Computed values

HSE06 gives Ag<sub>3</sub>Ga<sub>3</sub>SiSe<sub>8</sub> (space group P-4) a cell volume of 381.8 Å³ and a number of atoms in the cell of 15.
r2SCAN predicts that BaAgAu<sub>10</sub> intermetallic (space group Pmmm) has a cell volume (12 atoms) of 251.9 Å³.
PBEsol gives yttrium aluminum nitride (YAlN<sub>2</sub>) (space group P3m1) a cell volume of 168.2 Å³ and a number of atoms in the cell of 12.
PBE+U gives rubidium barium vanadium oxide (Rb<sub>2</sub>BaV<sub>4</sub>O<sub>12</sub>) (space group P4/mmm) a cell volume of 384.9 Å³, a number of formula units Z of 1 and a volume per atom of 20.26 Å³.